Calculated properties

Zn$_2$AgBa (Pmmn) by r2SCAN => Ba 5p orbital occupancy per atom 6.0, band center ε_5p − E$_F$ of occupied Ba states -14.16 eV, Ag 4d orbital occupancy per atom 9.9, band center ε_4d − E$_F$ of occupied Ag states -5.07 eV, Zn 3d orbital occupancy per atom 10, band center ε_3d − E$_F$ of occupied Zn states -7.46 eV